Compound & Space group & Case & Theory & a* (CIE 1976 L*a*b*) & b* & Chroma in the L*a*b* color space & Total solar absorptance of a smooth, flat surface [%] & T$_{vis}$ (daylight, 10 nm thick film) [%] & Energy width of the hyperbolic regime [eV] \\
\hline
CsBa5Ta4Nb2O18 & Pmmm & wavelength: 633, thickness: 10 & DFT-PBEsol & 51 & 0.0 & 51 & 44 & 95 & 0.00 \\